## CsAgTe (space group I4/mmm)
DFT-HSE06 results
theoretical energy band gap: 2.21 eV

## Pb4As3 (space group R-3m)
r2SCAN+rVV10 results
theoretical energy band gap: 0.00 eV

## Ti2CS (space group P63/mmc), at 10 GPa
DFT (LDA) results
theoretical energy band gap: 0.00 eV
measured: Ti2CS (MAX phase, P63/mmc) at ambient pressure: band gap = 0 eV (a metal, no gap)

## Cu2B2S3 (space group C2/m), no spin
DFT-PBE results
theoretical energy band gap: 1.78 eV